DFT results

We ran HSE06 on ScSi2 (scandium disilicide) (Cmcm, #63) and found that its unit cell volume (Z = 4) is 199.4 Å³ and its volume per atom is 16.61 Å³.

We ran GGA-PBEsol on KTaO3 (Pm-3m) and found that its cell volume V (5 atoms) is 63.55 Å³.

When CuAgTeO4 (I-4, #82) is calculated with MACE-MPA-0 (machine-learned potential) (remark: doubtful: it relaxed to a cell whose proportions differ from the given one's by over 8%), the unit cell volume is 232.7 Å³, the number of atoms in the cell is 14 and the volume per atom is 16.62 Å³.

We ran PET-OMat-S (machine-learned potential) on NbTaHf2C4 (P2/m, #10) and found that its volume of the conventional unit cell is 94.90 Å³ and its number of atoms in the cell is 8.

When Ni4Cu3 (I4/mmm) is calculated with r²SCAN, the unit cell volume is 152.4 Å³ and the number of atoms in the cell is 14.

We ran r²SCAN on Ga7Pt4Na3 (Immm, #71) and found that its volume of the unit cell (Z = 2) is 507.4 Å³.

We ran MACE-MPA-0 (machine-learned potential) on Ru5Cr (P1, #1) and found that its unit cell volume (6 atoms) is 81.73 Å³ and its volume per atom is 13.62 Å³.

When NbCsNa2O4 (I-42m, #121) is calculated with LDA, the volume of the unit cell (16 atoms) is 268.5 Å³.